Computed values

DFT-r2SCAN run on Sr3CaCu2 [C2/m] finished: μ_0M_s = 0.015 T, electron spin polarisation at ε_F = 2 %